Simulation summary

## gadolinium molybdenum oxide GdMoO5 in P21/c, no. 14
r2SCAN results
slope of Eg versus pressure: 27.1 meV/GPa
calculated derivative of the band gap with respect to ln V: -1.82 eV
calculated volume deformation potential of the minimum direct band gap: -3.00 eV
d ln μ/d ln V of the magnetic moment μ: 0.01
bulk modulus B: 67.1 GPa

## magnesium cadmium selenide Mg3CdSe4 in P-43m, no. 215
r2SCAN+rVV10 results
slope of Eg versus pressure: 73.8 meV/GPa
calculated derivative of the band gap with respect to ln V: -3.80 eV
calculated volume deformation potential of the minimum direct band gap: -3.80 eV
bulk modulus B: 51.4 GPa